Calculations on Mn5Sn(PO4)6 in P1, triclinic with r2SCAN+U yield an elastic modulus c11 of 228 GPa, an elastic modulus c12 of 96.0 GPa, an elastic modulus c13 of 97.1 GPa, an elastic modulus c22 of 204 GPa, an elastic modulus c23 of 98.3 GPa and an elastic modulus c33 of 203 GPa.
Calculations on Ti3W in Fm-3m, cubic with r²SCAN yield an elastic modulus c11 of 191 GPa, an elastic modulus c12 of 134 GPa and an elastic modulus c44 of 8.5 GPa.
Calculations on Ba2Ni2Ag in Immm, orthorhombic with r²SCAN yield an elastic modulus c44 of 14.5 GPa, an elastic modulus c55 of 6.6 GPa and an elastic modulus c66 of 23.3 GPa.
Calculations on HfZrRh6 in P4/mmm, tetragonal with r²SCAN yield an elastic modulus c11 of 421 GPa, an elastic modulus c12 of 107 GPa, an elastic modulus c13 of 177 GPa, an elastic modulus c33 of 350 GPa, an elastic modulus c44 of 157 GPa and an elastic modulus c66 of 86.7 GPa.
Calculations on Y3Ir2PtIn3 in P-62m, hexagonal with r²SCAN yield an elastic modulus c11 of 159 GPa, an elastic modulus c12 of 102 GPa, an elastic modulus c13 of 98.4 GPa, an elastic modulus c33 of 140 GPa and an elastic modulus c44 of 53.8 GPa.
With r²SCAN, we obtain for SrPt3Zn2 in P6/mmm, hexagonal an elastic modulus c11 of 214 GPa, an elastic modulus c12 of 76.5 GPa, an elastic modulus c13 of 99.0 GPa, an elastic modulus c33 of 247 GPa and an elastic modulus c44 of 61.4 GPa.
Calculations on Ca2Cu2Si in C2/c, monoclinic with r²SCAN yield an elastic modulus c44 of 30.2 GPa, an elastic modulus c55 of 46.4 GPa, an elastic modulus c66 of 31.3 GPa, an elastic modulus c15 of -11.6 GPa, an elastic modulus c25 of 4.6 GPa and an elastic modulus c35 of -17.1 GPa.
With r²SCAN, we obtain for MnRh3As4 in Pm an elastic modulus c46 of -2.6 GPa.